DFT results

## C12H12CrO6 [R3, #146]
r2SCAN+rVV10 results
nearest neighbours (H–O): 0.99 Å
nearest neighbours (H–C): 1.08 Å
nearest neighbours (C–O): 1.16 Å
nearest neighbours (C–C): 1.40 Å
nearest neighbours (Cr–C): 1.82 Å

## Ta3Nb2B6 [Cmmm]
DFT (r2SCAN) results
nearest neighbours (B–B): 1.80 Å
nearest neighbours (Ta–B): 2.36 Å
nearest neighbours (Nb–B): 2.40 Å

## Rb3PaU3Se8 [R-3m, #166]
r2SCAN+rVV10 results
nearest neighbours (Pa–Se): 2.89 Å
nearest neighbours (U–Se): 2.95 Å
nearest neighbours (Rb–Se): 3.43 Å

## Cu6InO8Cl [Fm-3m, #225]
DFT (r2SCAN) results
nearest neighbours (Cu–O): 1.90 Å
nearest neighbours (In–O): 2.25 Å
nearest neighbours (Cu–Cl): 3.22 Å

## CrRh5Zn4 [P4/mmm, #123]
DFT (r2SCAN) results
nearest neighbours (Rh–Zn): 2.56 Å
nearest neighbours (Cr–Rh): 2.59 Å

## TlNpBr6 [R-3, #148]
r2SCAN+rVV10 results
nearest neighbours (Np–Br): 2.68 Å
nearest neighbours (Tl–Br): 3.26 Å

## TaPd8Al2 [C2/m, #12]
DFT (r2SCAN) results
nearest neighbours (Pd–Al): 2.51 Å
nearest neighbours (Ta–Pd): 2.64 Å

## ZrRhSi [P21/m]
DFT (r2SCAN) results
nearest neighbours (Rh–Si): 2.42 Å
nearest neighbours (Zr–Si): 2.75 Å

## cubic Rb2KInF6
DFT (r2SCAN) results
nearest neighbours (In–F): 2.07 Å
nearest neighbours (K–F): 2.49 Å
nearest neighbours (Rb–F): 3.23 Å

## Ba6Pt2In [C2/m, #12]
DFT (r2SCAN) results
nearest neighbours (Pt–Pt): 2.95 Å
nearest neighbours (Ba–Pt): 3.12 Å
nearest neighbours (Pt–In): 3.15 Å
nearest neighbours (Ba–In): 3.52 Å

## NiVBr6 [P-31m, #162]
r2SCAN+U+rVV10 results
nearest neighbours (V–Br): 2.48 Å
nearest neighbours (Ni–Br): 2.53 Å

## C7H24NNaO5S2 [P-1, #2]
r2SCAN+rVV10 results
nearest neighbours (O–H): 0.97 Å
nearest neighbours (C–H): 1.09 Å
nearest neighbours (C–N): 1.34 Å
nearest neighbours (C–S): 1.71 Å
nearest neighbours (Na–O): 2.35 Å

## Ba3AlP3 [P21/c, #14]
r2SCAN+rVV10 results
nearest neighbours (Al–P): 2.40 Å
nearest neighbours (Ba–P): 3.13 Å

## La5Ga3 [I4/mcm, #140]
DFT (r2SCAN) results
nearest neighbours (Ga–Ga): 2.61 Å
nearest neighbours (La–Ga): 3.25 Å

## Pd7SnBi2P2 [I4/mmm]
DFT (r2SCAN) results
nearest neighbours (Pd–P): 2.30 Å
nearest neighbours (Pd–Sn): 2.79 Å
nearest neighbours (Pd–Bi): 2.84 Å

## CsRbPtTe2 [Imm2, #44]
r2SCAN+rVV10 results
nearest neighbours (Pt–Te): 2.66 Å
nearest neighbours (Rb–Te): 3.67 Å
nearest neighbours (Cs–Te): 3.73 Å